Task: estimate the r2SCAN result for Y5Ir2In in I4/mcm, no. 140.
Answer: mean Bader charge (Y) 1.46 e, mean Bader charge (Ir) -2.52 e and mean Bader charge (In) -2.23 e